LaHfGe in I4/mmm was studied in r²SCAN, where its unit-cell volume (12 atoms) equals 307.4 Å³ and its volume per atom equals 25.62 Å³. Within LDA, Al2 B1 In1 Sb4 in R3m, rhombohedral is found to have a cell volume V (hexagonal axes, 24 atoms) of 645.8 Å³ and a volume per atom of 26.91 Å³.